{"formula": "SmBrClF", "sg": "R3m", "xc": "r²SCAN+rVV10", "remark": "4f levels left out", "formation energy relative to the convex hull [meV atom⁻¹]": 11, "density [g/cm3]": 5.04}